Crystal; Symmetry; Method; Remark; Magnetic moment [μB/formula unit]
CdI2-type TiCl2; -; DFT-r2SCAN; in its own antiferromagnetic order; 0.00
orthorhombic NH4Cd2F5; Pnma; DFT-r2SCAN; -; 0.00
tetragonal WTiCrO6; P42nm; r²SCAN+U; -; 4.00
monoclinic Ni4Mg5Gd8; P2/m; DFT-r2SCAN; -; 0.00
hexagonal AgPt2; P63/mmc; DFT-r2SCAN; -; 0.00
BiPO4; P21/m; r²SCAN+rVV10; -; 0.00
triclinic Li2Sc3Cr3O18C4; P-1; DFT-r2SCAN; the magnetic order is undecided; 0.00
Sr2OsBiO6; R-3; PBEsol+SOC; another spin order may be lower; 2.48
tetragonal CuRu9Fe2; P4/mmm; PBEsol+SOC; another spin order may be lower; 0.88
Ni4TiGeO8; F-43m; DFT-HSE06; not the ground state; 8.00
monoclinic WTiK5O2F11; Cm; DFT-r2SCAN; -; 0.00
rhombohedral CoYF6; R-3; rMS-RPBEl; another spin order may be lower; 4.0
orthorhombic Mn4Se3Te; Pmm2; optB88-vdW+U; -; 0.00
tetragonal CuCoSc6; I4/mmm; DFT-r2SCAN; -; 0.00
tetragonal Tl2ZnHgLa2Ba2; P-4m2; DFT-r2SCAN; -; 0.00
NaSn4Te5; Immm; r²SCAN+rVV10; -; 0.00
AgMnZrS4; Imma; DFT (LDA); not the ground state; 3.98
trigonal NaAsTeO6; P321; r²SCAN+rVV10; -; 0.00
orthorhombic Ni2Fe2Ir3; Cmcm; GAM; another spin order may be lower; 7.71
tetragonal Pt2FeCr; P4/mmm; DFT-PBEsol; -; 0.00
Os4AlGaO8; F-43m; DFT-r2SCAN; another spin order may be lower; 2.17
triclinic Fe3O2F4; P1; r²SCAN+U; -; 1.00
orthorhombic LuRb3P2; Ibam; r²SCAN+rVV10; -; 0.00
tetragonal Al2PtIrFe2Ti2; P-4m2; DFT-r2SCAN; -; 0.00
triclinic CoTa11Si4; P-1; DFT-r2SCAN; the magnetic order is undecided; 1.49
orthorhombic CuSiON; Cmce; DFT-HSE06; -; 0.00
tetragonal WRu2O6; P42/mnm; r²SCAN+U; -; 0.00
MnFe2CoNi2; P2/m; DFT (LDA); another spin order may be lower; 11.51
tetragonal Ni6CrGe; P4/mmm; AM05; another spin order may be lower; 1.88
cubic FeAlSr2O6; Fm-3m; DFT-PBEsol; not the ground state; 3.0
tetragonal Re12CsSi10Sb2; P4/mmm; DFT-r2SCAN; -; 0.00
monoclinic Hf2CsTe3Se; P21/m; DFT (LDA); -; 0.00